Computed values

According to r2SCAN, Ga7Te10 [R32] has a conventional cell volume (hexagonal axes, Z = 6) of 3326 Å³. According to r2SCAN, MoWCo3 [Cc] has a conventional cell volume (Z = 4) of 245.8 Å³ and a volume per atom of 12.29 Å³. At the LDA level, CsCa2TaO5 [Immm] shows a conventional cell volume of 258.6 Å³, a number of formula units Z of 2 and a volume per atom of 14.37 Å³. At the rev-vdW-DF2 level, Ga5As3Te3 [Cm] shows a conventional cell volume (22 atoms) of 591.4 Å³. According to r2SCAN, BaSrRhGe [R3m] has a conventional cell volume (hexagonal axes, 12 atoms) of 422.8 Å³. According to r2SCAN-L, La3LuS4F4 [Imm2] has a conventional cell volume of 444.8 Å³ and a number of formula units Z of 2. At the PET-OMat-S+D3(BJ) (machine-learned potential) level, GaSb (gallium(III) antimonide) shows a conventional cell volume of 230.3 Å³, a number of formula units Z of 4 and a volume per atom of 28.79 Å³. At the r2SCAN level, CoNi5Ga2 [Pbam] shows a conventional cell volume (16 atoms) of 179.2 Å³. According to PBEsol, NiAs-type nickel monotelluride has a conventional cell volume (Z = 2) of 70.40 Å³ and a volume per atom of 17.60 Å³. At the HSE06 level, SrLaZn3In [P3m1] shows a conventional cell volume of 157.6 Å³, a number of formula units Z of 1 and a volume per atom of 26.26 Å³. According to HSEsol, Mg11InSe8S4 [P1] has a conventional cell volume (48 atoms) of 1200 Å³. According to LDA, SiGe7 [R3] has a conventional cell volume (hexagonal axes) of 490.5 Å³ and a number of formula units Z of 3.